Compound; Symmetry; Theory; Result
CaHfRuO6; P-31c; r²SCAN; "nearest-neighbour Ru–O distance 1.92 Å; nearest-neighbour Hf–O distance 2.07 Å; nearest-neighbour Ca–O distance 2.37 Å"
Zr₂TiRu₃; P4/mmm; r²SCAN; "nearest-neighbour Ti–Ru distance 2.71 Å; nearest-neighbour Zr–Ru distance 2.80 Å"
Ba₂RhPt₃In₄; P4̄m2; r²SCAN; "nearest-neighbour Pt–In distance 2.69 Å; nearest-neighbour Rh–In distance 2.69 Å; nearest-neighbour Ba–Rh distance 3.50 Å"
magnesium tungstate; P2/c; r²SCAN; "nearest-neighbour W–O distance 1.80 Å; nearest-neighbour Mg–O distance 2.05 Å"
Na4Sc3CrO8; R-3m; r2SCAN+U; "nearest-neighbour Cr–O distance 2.06 Å; nearest-neighbour Sc–O distance 2.11 Å; nearest-neighbour Na–O distance 2.39 Å"
K2MoBr4Cl2; C2/m; r2SCAN+U+rVV10; "nearest-neighbour Mo–Cl distance 2.37 Å; nearest-neighbour Mo–Br distance 2.57 Å; nearest-neighbour K–Cl distance 3.19 Å"
V₅Ga₄; P6₃/mcm; r²SCAN; "nearest-neighbour V–Ga distance 2.51 Å; distance between nearest vanadium atoms 2.58 Å"
Cu₃SiSe₄; I4̄2m; r²SCAN; "nearest-neighbour Si–Se distance 2.31 Å; nearest-neighbour Cu–Se distance 2.38 Å"
W5N6; P63/mcm; r²SCAN; nearest-neighbour W–N distance 2.10 Å
nickel(II) titanate; P1; r2SCAN+U; "nearest-neighbour Ti–O distance 1.84 Å; nearest-neighbour Ni–O distance 1.98 Å"
ordered Cd₀.₅Zn₀.₅Te; P4̄m2; r2SCAN+rVV10; "nearest-neighbour Zn–Te distance 2.65 Å; nearest-neighbour Cd–Te distance 2.80 Å"
Ba₅InSi₂; I4/mcm; r²SCAN; "distance between nearest silicon atoms 2.46 Å; nearest-neighbour Ba–Si distance 3.43 Å; nearest-neighbour Ba–In distance 3.77 Å"
Ba₂In₄GaAl₃; P4̄m2; r²SCAN; "nearest-neighbour In–Al distance 2.74 Å; nearest-neighbour In–Ga distance 2.83 Å; nearest-neighbour Ba–In distance 3.65 Å"
Co₂PtAl₃; P4/mmm; r²SCAN; "nearest-neighbour Co–Al distance 2.46 Å; nearest-neighbour Pt–Al distance 2.64 Å"
TiMnSn; P6₃/mmc; r²SCAN; "nearest-neighbour Mn–Sn distance 2.66 Å; distance between nearest titanium atoms 2.89 Å"
Nb5Cr4Ru; P4/mmm; r²SCAN; "nearest-neighbour Nb–Cr distance 2.66 Å; nearest-neighbour Nb–Ru distance 2.74 Å"
ordered Sr₀.₂Ca₀.₈S; C2/m; r²SCAN; "nearest-neighbour Ca–S distance 2.82 Å; nearest-neighbour Sr–S distance 2.94 Å"
Tl2Zn2Si8O19; C2; r²SCAN; "nearest-neighbour Si–O distance 1.59 Å; nearest-neighbour Zn–O distance 1.90 Å; nearest-neighbour Tl–O distance 2.88 Å"
Ca4PtZn; C2/c; r²SCAN; "nearest-neighbour Ca–Pt distance 2.96 Å; nearest-neighbour Ca–Zn distance 3.15 Å"
CsPd₂F₅; Imma; r²SCAN; "nearest-neighbour Pd–F distance 1.97 Å; nearest-neighbour Cs–F distance 3.02 Å"
Ba₃PuNb₂O₉; P3̄m1; r²SCAN; "nearest-neighbour Nb–O distance 1.98 Å; nearest-neighbour Pu–O distance 2.28 Å; nearest-neighbour Ba–O distance 2.92 Å"
rubidium hydroxide; P2₁/m; r²SCAN; "nearest-neighbour O–H distance 0.96 Å; nearest-neighbour Rb–O distance 2.79 Å"
SrMgGa₃; Cmcm; r²SCAN; "distance between nearest gallium atoms 2.47 Å; nearest-neighbour Mg–Ga distance 2.72 Å; nearest-neighbour Sr–Ga distance 3.34 Å"
La₂CuMnSe₅; Cmc2₁; r²SCAN; "nearest-neighbour Cu–Se distance 2.39 Å; nearest-neighbour Mn–Se distance 2.59 Å; nearest-neighbour La–Se distance 3.04 Å"
C₁₃H₁₂BrN₃O₄; Cc; r2SCAN+rVV10; "nearest-neighbour C–H distance 1.08 Å; nearest-neighbour C–O distance 1.21 Å; nearest-neighbour O–N distance 1.23 Å; nearest-neighbour C–N distance 1.34 Å; distance between nearest carbon atoms 1.38 Å; nearest-neighbour C–Br distance 1.90 Å"
Hf₄Fe₂Ga₅; P2/m; r²SCAN; "distance between nearest iron atoms 2.47 Å; nearest-neighbour Fe–Ga distance 2.54 Å; nearest-neighbour Hf–Fe distance 2.56 Å; distance between nearest gallium atoms 2.65 Å"
TbFe₄Al₉Si₆; P4₂/nmc; r²SCAN; "nearest-neighbour Fe–Si distance 2.29 Å; nearest-neighbour Fe–Al distance 2.42 Å; nearest-neighbour Tb–Al distance 2.97 Å"
KNa2AsS4; I-42m; r2SCAN+rVV10; "nearest-neighbour As–S distance 2.17 Å; nearest-neighbour Na–S distance 2.73 Å; nearest-neighbour K–S distance 3.34 Å"
LaY₂Ga; P4/mmm; r²SCAN; "nearest-neighbour Y–Ga distance 3.11 Å; nearest-neighbour La–Y distance 3.65 Å"
C₁₂HNF₁₀; C2; r2SCAN+rVV10; "nearest-neighbour H–N distance 1.01 Å; nearest-neighbour C–F distance 1.33 Å; nearest-neighbour C–N distance 1.38 Å"
Dy₂Rh₃Sn₅; Cmc2₁; r²SCAN; "nearest-neighbour Rh–Sn distance 2.61 Å; nearest-neighbour Dy–Rh distance 2.83 Å; nearest-neighbour Dy–Sn distance 3.13 Å"
RbLi₂AsSe₄; I4̄2m; r2SCAN+rVV10; "nearest-neighbour As–Se distance 2.33 Å; nearest-neighbour Li–Se distance 2.67 Å; nearest-neighbour Rb–Se distance 3.32 Å"